At the LDA level, Cr₃CoSn₂ (space group P4mm, No. 99) shows a magnetic moment per formula unit of 0.00 μB.